formula  space group  functional  volume [Å³ per atom]
NaFeO6I  P312  HSE06  12.5
Fe$_5$Co$_2$Al$_7$  P4/mmm  r2SCAN  12.2